compound, symmetry, system, method, remark, result
Mo(110) on Sc2Si2O7(110) (thortveitite structure), -, -, r2SCAN+rVV10, this method failed a lab check: a work of adhesion's change between two substrates, work of interfacial separation per unit area 1.43 J m-2; interfacial work of adhesion (bounded above by 2γ of the metal) 1.43 J m-2; equilibrium wetting angle θ_eq 125 deg
Cr3Au5, Cmmm, +1.5% biaxial strain in the (001) plane, r2SCAN, not the ground state, magnetic moment per atom 1.60 μ_B/atom